RuMg3Tm2 (space group P4/mmm, No. 123) by r2SCAN => unit cell volume (6 atoms) 136.9 Å³